{"formula": "RhTeCl", "sg": "C2/m, no. 12", "xc": "r²SCAN and r²SCAN+rVV10", "static dielectric constant ε_0": 13}
{"formula": "La4VOSe6", "sg": "P63mc, no. 186", "xc": "r²SCAN and PBEsol+U", "static dielectric constant ε_0": 22}
{"formula": "Sm3Au3Sb4", "sg": "I-43d, no. 220", "xc": "r²SCAN and r²SCAN+rVV10", "static dielectric constant ε_0": 29}
{"formula": "ZnHfTa2O8", "sg": "P-421m", "xc": "HSE06", "static dielectric constant ε_0": 37}
{"formula": "RhNbO4", "sg": "I41md", "xc": "r2SCAN", "static dielectric constant ε_0": 40}
{"formula": "BaTa2O6", "sg": "C2/m, no. 12", "xc": "PBEsol", "static dielectric constant ε_0": 14, "experimental value": "BaTa2O6 (phase not stated): static permittivity 22 (film, sputtered)"}
{"formula": "ordered Mg0.4Cd0.6Te", "sg": "I-4m2, no. 119", "xc": "r²SCAN+D3(BJ)", "static dielectric constant ε_0": 9}
{"formula": "AuPS2", "sg": "Pm, no. 6", "xc": "r²SCAN and r²SCAN+rVV10", "static dielectric constant ε_0": 9}
{"formula": "Ba2TlVO6", "sg": "R-3, no. 148", "xc": "PBEsol", "remark": "doubtful", "static dielectric constant ε_0": 93}
{"formula": "MgLa2SiO6", "sg": "I4/m, no. 87", "case": "+2.4% biaxial strain in the (001) plane", "xc": "PBEsol", "static dielectric constant ε_0": 31}
{"formula": "Ca2AlTaO6", "sg": "Fm-3m", "xc": "r²SCAN+D3(BJ)", "static dielectric constant ε_0": 89, "experimental value": "Ca(Al0.5Ta0.5)O3 (alloy, perovskite, P21/c): static permittivity 20 (ceramic, microwave frequency)"}
{"formula": "Ba3In2WO9", "sg": "Immm, no. 71", "xc": "r2SCAN", "static dielectric constant ε_0": 31}